First-principles data

## Cu2CdPbO2Te2 in Fmm2, no. 42, at 2 GPa
r²SCAN results
density: 7.416 g/cm³
mean distance to the nearest neighbour: 2.194 Å
mean distance from the O site to its 4 nearest neighbours: 2.120 Å

## MnRu2Ga3 in C2, no. 5
r²SCAN results
density: 9.20 g/cm³
energy above competing phases: 67 meV/atom
cohesive energy: 4.38 eV/atom
states at Fermi level: 0.37 per eV per atom

## MgAl2Se4 in Cmmm
r²SCAN+rVV10 results
density: 4.01 g/cm³
energy above competing phases: 39 meV/atom
cohesive energy: 3.99 eV/atom

## Ti3WN6 in R-3, no. 148
r²SCAN results
density: 6.37 g/cm³
cohesive energy: 6.28 eV/atom

## Sc6IrO12 in R-3, no. 148
r²SCAN results
density: 5.06 g/cm³
energy above competing phases: 3 meV/atom
cohesive energy: 6.62 eV/atom

## Sr2Ge3 in Cmcm, no. 63
r²SCAN results
remark: elastically unstable
density: 4.80 g/cm³

## CaCu2O4 in I4_1/a, no. 88
r²SCAN results
density: 5.02 g/cm³
energy above competing phases: -76 meV/atom
cohesive energy: 4.54 eV/atom

## NaMg5CdInO8 in Pm
r²SCAN results
density: 3.94 g/cm³
energy above competing phases: 170 meV/atom
cohesive energy: 4.56 eV/atom

## magnesium metagermanate (MgGeO3) in R3c, no. 161
r²SCAN results
density: 5.09 g/cm³
energy above competing phases: 79 meV/atom
cohesive energy: 5.09 eV/atom
experiment: MgGeO3 (ilmenite, R-3): density = 4.97 g/cm³

## Ba2Co2PaO6 in R-3m, no. 166
r²SCAN+U results
density: 6.48 g/cm³

## Zr12Zn12P in F-43m, no. 216, no spin
r²SCAN results
density: 7.01 g/cm³
cohesive energy: 3.95 eV/atom
states at Fermi level: 0.891 per eV per atom

## SrGaO(BO3) in Ccc2, no. 37
r²SCAN results
density: 3.72 g/cm³
energy above competing phases: 0 meV/atom
cohesive energy: 5.86 eV/atom

## Pd4InAl in Pmc21
r²SCAN+rVV10 results
density: 10.27 g/cm³
cohesive energy: 4.71 eV/atom
states at Fermi level: 0.397 per eV per atom

## Y2ScIn in P4/mmm, no. 123
r²SCAN results
density: 5.17 g/cm³

## SrRu2SiBi2 in R-3m
r²SCAN results
density: 8.86 g/cm³
energy above competing phases: 398 meV/atom
cohesive energy: 4.11 eV/atom
states at Fermi level: 0.72 per eV per atom

## LaCoGe in P4/nmm
r²SCAN results
density: 7.09 g/cm³
energy above competing phases: 35 meV/atom
cohesive energy: 4.78 eV/atom
states at Fermi level: 0.35 per eV per atom

## amorphous As39Ge7S48Si6
a learned potential results
density: 3.027 g/cm³
number density: 35.482 atoms/nm³
mean coordination: 2.655

## spinel mercury chromite
r²SCAN results
density: 7.47 g/cm³
energy above competing phases: 46 meV/atom
cohesive energy: 4.52 eV/atom
experiment: density = 7540 kg/m³ (cubic F)

## CoNi6Zn in Fm-3m, no. 225
r²SCAN results
density: 9.19 g/cm³
energy above competing phases: 14 meV/atom
cohesive energy: 4.30 eV/atom
states at Fermi level: 0.85 per eV per atom

## Ag2GaBO4 in P21/c
r²SCAN results
density: 6.63 g/cm³
energy above competing phases: 68 meV/atom
cohesive energy: 4.75 eV/atom

## TiMo4Ga2 in Pmmm, no. 47
r²SCAN results
density: 8.95 g/cm³
energy above competing phases: 29 meV/atom
cohesive energy: 4.95 eV/atom
states at Fermi level: 0.55 per eV per atom

## copper aluminum ditelluride (CuAlTe2) in I-42d, no. 122
r²SCAN results
density: 5.24 g/cm³
energy above competing phases: -35 meV/atom
cohesive energy: 3.43 eV/atom
experiment: density = 5.5 g/cm³ (chalcopyrite)

## amorphous Sn0.43Ge0.29In0.28O1.86
r²SCAN+rVV10 results
remark: a learned potential made the glass
density: 6.11 g/cm³

## Ir8Li3ZnGe4 in I4/mmm, no. 139
GGA-PBEsol results
density: 15.22 g/cm³
mean distance to the nearest neighbour: 2.551 Å
lattice constant a: 5.984 Å
lattice constant c: 11.66 Å
mean distance from the Ir site to its 14 nearest neighbours: 2.740 Å

## Zr6CO2 in P-31m, no. 162
r²SCAN results
density: 6.71 g/cm³
energy above competing phases: 71 meV/atom
cohesive energy: 6.79 eV/atom
states at Fermi level: 0.82 per eV per atom

## W2ReTc in Fm-3m
GGA-PBEsol results
density: 18.00 g/cm³
energy above competing phases: 87 meV/atom
states at Fermi level: 0.94 per eV per atom

## tetragonal spinel Mn2FeO4
r²SCAN+U results
density: 4.93 g/cm³

## NaLaMgWO6 in C2/m, no. 12
r²SCAN results
density: 6.44 g/cm³

## BaSrMo2O6 in Fm-3m, no. 225
r²SCAN results
density: 6.54 g/cm³
energy above competing phases: 5 meV/atom
cohesive energy: 5.85 eV/atom
states at Fermi level: 0.29 per eV per atom

## scandium niobate (ScNbO4) in I4_1md, no. 109
r²SCAN results
density: 4.70 g/cm³
energy above competing phases: 38 meV/atom
cohesive energy: 6.96 eV/atom

## BAl4N2As3 in I-4m2, no. 119
r²SCAN results
density: 4.036 g/cm³
mean distance to the nearest neighbour: 2.056 Å
lattice constant a: 3.509 Å
lattice constant c: 24.83 Å
mean distance from the B site to its 4 nearest neighbours: 2.102 Å

## Ge5Te6 in R-3, no. 148
r²SCAN results
density: 5.46 g/cm³
energy above competing phases: 52 meV/atom
cohesive energy: 3.01 eV/atom